Measurements on CuAlSe2 (I-42d) find a band gap of 2.7 eV (chalcopyrite, 298 K). At the LAK level, chalcopyrite copper aluminum selenide shows a calculated bandgap of 1.68 eV.
At the r²SCAN level, ZnPtTeO$_6$ [P4$_2$nm, tetragonal] shows a K/G of 2.52, a longitudinal acoustic velocity of 6.27 km s⁻¹, a transverse sound velocity of 3.19 km s⁻¹, a mean sound speed of 3.58 km s⁻¹, a θ$_D$ of 479 K and a minimal lattice thermal conductivity (k$_{min}$) of 1.4 W m-1 K-1.